* Y₅Co₂Al₂ [No. 55]: r²SCAN unit cell volume 414.0 Å³, number of formula units Z 2
* Hf₆ON₂ [No. 162]: r²SCAN unit cell volume (Z = 1) 137.5 Å³, volume per atom 15.28 Å³
* Sn₂C [No. 156]: PBEsol unit cell volume 242.4 Å³, number of formula units Z 4
* PbSn₄SeTe₄ [No. 139]: LDA unit cell volume (Z = 2) 596.5 Å³
* ZrHfN₂ [No. 187]: PW91 unit cell volume 47.63 Å³, number of atoms in the cell 4
* RhAl₃ [No. 187]: r²SCAN unit cell volume (Z = 1) 60.24 Å³, volume per atom 15.06 Å³
* FeAsO3 [R-3]: r2SCAN+rVV10 unit cell volume (hexagonal axes, Z = 6) 398.4 Å³
* CsRbMgH4 [Cmcm]: PET-OMat-S (machine-learned potential) unit cell volume (Z = 4) 535.3 Å³, volume per atom 19.12 Å³